First-principles data

Crystal	Symmetry	Theory	Computed E_g,dir − E_g (G0W0, no excitonic effects) [eV]
C20H18O2N4	C2/m	G0W0 from r2SCAN	0.21